Computed values

Calculations on Ir3Ru in No. 123 with HSE06 yield a unit-cell volume (Z = 1) of 55.17 Å³.